We ran r2SCAN+rVV10 on NaAuUSe₃ (space group Cmcm) and found that its enthalpy of formation is -1.1 eV per atom.

We ran r2SCAN with HSE06 band edges on Hf5Si3 on 3C-SiC(110) (remark: this method failed its lab check) and found that its electron injection barrier is 0.79 eV and its hole injection barrier is 1.44 eV.

When CoNiAl₁₂ (space group P1̄) ([001] axis strained uniaxially by -1.2%) is calculated with GAM, the electronic DOS in a window of about ±0.4 eV centered on the Fermi energy is 0.399 states/eV per atom, the E_strained − E_unstrained is 1.004 meV atom⁻¹ and the longitudinal stress in uniaxial tension (+) or compression (−) is -1.771 GPa.

When a PdTe₂/GaAs (001) Schottky junction is calculated with r2SCAN, the energy per unit interface area is 0.37 J m⁻².